DFT results

Formula & Space group & Case & Theory & Remark & Result & measured \\
\hline
amorphous Zn19.7In12.2W7.5O60.6 & - & - & r2SCAN+rVV10 & a learned potential made the glass & specific heat capacity in the harmonic approximation at 100 K 0.187 J g⁻¹ K⁻¹; specific heat capacity in the harmonic approximation at 150 K 0.261 J g⁻¹ K⁻¹; specific heat capacity in the harmonic approximation at 200 K 0.316 J g⁻¹ K⁻¹; specific heat capacity in the harmonic approximation at 250 K 0.356 J g⁻¹ K⁻¹; specific heat capacity in the harmonic approximation at 300 K 0.386 J g⁻¹ K⁻¹; specific heat capacity in the harmonic approximation at 400 K 0.424 J g⁻¹ K⁻¹ & - \\
C12H9F3N2Si & P-1 & - & HSE06 & - & calculated band gap Eg 2.4 eV & - \\
Ti2MnRh & P4/mmm & - & r²SCAN & - & electrical resistivity along the a axis at 300 K 10 uOhm cm; ρc(300 K) 14 uOhm cm & - \\
Ca2NiIr2 & Immm & - & r²SCAN & - & ħω_p (intraband, unscreened) 5.60 eV; minimum unscreened plasma energy over polarizations 1.36 eV; lowest plasmon frequency 9.43 eV; negative of the ratio of the real to the imaginary part of the permittivity at 633 nm 0.13; fraction of incident sunlight absorbed by an opaque specimen 45 % & - \\
KFeO2 & Pbca & - & HSE06+D3 & - & calculated band gap Eg 4.8 eV & - \\
ZrSiO4 & I41/amd & - & a photodiode's simulation (drift-diffusion, with HSE06's gap and AMSET on r2SCAN's bands) & - & photodiode quantum efficiency (QE) at 248 nm 0.00 % & - \\
BaGe6N8 & Imm2 & - & r²SCAN & - & bulk modulus divided by modulus of rigidity 1.65; longitudinal acoustic velocity 6.57 km/s; shear sound velocity 3.80 km/s; Debye velocity 4.22 km/s; Debye temperature (ΘD) 523 K; κph,min 1.4 W/(m·K) & - \\
zinc-blende ZnSe & F-43m & uniaxially strained by +3% along [111] & PBEsol & - & total energy per atom referenced to zero strain 5.911 meV/atom; tension-positive uniaxial stress 2.943 GPa & - \\
Li3GaH6 & P21/c & - & r²SCAN & - & formation energy -0.2 eV per atom & - \\
Zr4AsN2S & P-6m2 & - & r²SCAN & - & real permittivity ε′ at 633 nm -2.5; Im(ε) at 633 nm 19 & - \\
Li3FeIn2O6 & Fddd & - & HSE06 & - & atomic volume 10 A^3/atom & - \\
A15 V3Sn & Pm-3n & - & HSE06 & - & formation energy -0.2 eV per atom & formation enthalpy = -66.9 kJ/mol (cubic, 298 K) \\
Cs2PtCl4 & P4/mmm & 300 K & r2SCAN+rVV10 & - & lattice thermal conductivity 0.82 W/(m·K); lattice contribution to thermal conductivity in the isotopically pure limit 0.82 W/(m·K); lattice thermal conductivity at a grain size of 100 nm 0.64 W/(m·K); lattice thermal diffusivity (D_lat) 0.74 mm²/s; ρc_v 1.11 MJ/(m³ K); heat-capacity-weighted anharmonic linewidth (% of frequency) 6.6 & - \\
La3FeO6 & Cmc21 & 300 K & r2SCAN+U & - & κL along a in a single 100 nm grain 2.0 W/(m·K); intragranular κ_lat along the b axis (grain size 100 nm) 1.8 W/(m·K); lattice thermal conductivity along the c axis within a single 100 nm grain 2.6 W/(m·K) & - \\
Sr3NbO6 & P21/c & - & r²SCAN & - & Sr 4d PDOS at EF (states/eV/Sr atom) 0.032; Nb 4d PDOS at EF (states/eV/Nb atom) 0.013; O 2p PDOS at EF (states/eV/O atom) 0.48 & - \\
SnCO3 & Pnma & - & r2SCAN+rVV10 & elastically unstable & mass per unit volume 4.35 g/cm^3 & - \\
Ga2BiSbO8 & Immm & - & HSE06 & - & me* 0.20 mₑ & - \\
pyrochlore La2Hf2O7 & Fd-3m & - & r²SCAN & - & E above hull 0.0 meV/atom; cohesive energy 7.53 eV per atom; mass per unit volume 7.93 g/cm^3; formation energy with SOC -3.846 eV per atom & density = 7.84 g/cm³ (pyrochlore) \\
Hf6RuPb2 & P-62m & (10-10)-oriented surface & r²SCAN & - & electron work function 4.1 eV & - \\
BaYGaS4 & P21/m & - & r2SCAN+rVV10 & - & Ba 5p electron count per atom (filled states) 6.0; barium 5p band centre (filled states only, valence band top at zero) -12.49 eV; Y 4d electron count per atom (filled states) 1.7; Ga 4s electron count per atom (filled states) 0.9; gallium 4s band centre (filled states only, valence band top at zero) -8.18 eV; Ga 4p electron count per atom (filled states) 1.8 & - \\
ZrIrAl & P63/mmc & - & PBEsol & - & wavenumber of the lowest-lying optical phonon at the Brillouin zone centre (negative if imaginary) -108.4 1/cm & - \\
AgTaO3 & R-3c & Ag-on-Ta antisite defect (AgTa), in equilibrium with the competing phases the host would decompose into & r2SCAN with HSE06 band edges & - & formation energy at the VBM for charge state -3 6.64 eV & - \\
YPt2GeSi & P4/nmm & - & r²SCAN & - & Y 4d electron count per atom (filled states) 2.1; normalized first moment of the occupied Y 4d projected density of states about EF -2.89 eV; Pt 5d electron count per atom (filled states) 9.0; normalized first moment of the occupied Pt 5d projected density of states about EF -4.36 eV; Ge 4s electron count per atom (filled states) 1.4; normalized first moment of the occupied Ge 4s projected density of states about EF -9.31 eV & - \\
CdCo2AsP & I4mm & - & r²SCAN & - & DOS within ~0.2 eV of EF 0.325 states/eV per atom; spin polarization around the Fermi energy 24.63 %; maximum atom-resolved spin moment 0.690 μB & - \\
CrHP2O7·7H2O & P-1 & - & r2SCAN+U+rVV10 & - & E above hull 0.0 meV/atom; mass per unit volume 2.15 g/cm^3 & - \\
Ca6In2ON & Fm-3m & - & r²SCAN & - & C_abs/V of a small sphere in water (400–700 nm) 11 μm²/μm³; C_abs/V of a small sphere in water (700–1350 nm) 24 μm²/μm³ & - \\
Na2Mn(SO4)2 & C2/c & (111) surface, ending in Na over O & r2SCAN+U & - & local magnetic moment of the topmost Mn atoms 4.18 μB & - \\
a-MgO deposited on In2AsP & - & - & dielectric-dependent PBE0 & a learned potential made the glass; this method failed its lab check & calculated gate dielectric bandgap 5.660 eV & - \\
Mn2Pu3N6 & I4/mmm & - & r²SCAN & - & g(EF) 0.68 per eV per atom & - \\
Tb2Co(SO4)2(TeO3)2 & P-1 & 300 K & r2SCAN+U & - & ρc_v 2.15 MJ/(m³ K) & - \\
TiTa3O6 & R-3 & 300 K & r2SCAN+U & - & lattice thermal conductivity 11 W/(m·K); lattice contribution to thermal conductivity in the isotopically pure limit 11 W/(m·K); lattice thermal conductivity at a grain size of 100 nm 5.0 W/(m·K); lattice thermal diffusivity (D_lat) 4.5 mm²/s; ρc_v 2.46 MJ/(m³ K); heat-capacity-weighted anharmonic linewidth (% of frequency) 1.0 & - \\
Bi8Te & Pnma & treated as non-magnetic & r2SCAN+rVV10 & - & atomic volume 35 A^3/atom & - \\